Simulation summary

| crystal | space group | theory | atomic volume [A^3/atom] |
|---|---|---|---|
| YBiSe3 | R3m | HSE06+D3 | 26.9 |
| YNi5Ge3 | Pnma | DFT-r2SCAN | 13.7 |